First-principles data

trigonal Hf2SnVSe8 (P3m1, No. 156) by PBEsol+DMFT → maximum long-time d-shell magnetic moment in the paramagnetic phase 1.231 Bohr magnetons, maximum instantaneous local moment of a d shell 2.065 Bohr magnetons, m*/m_band 2.058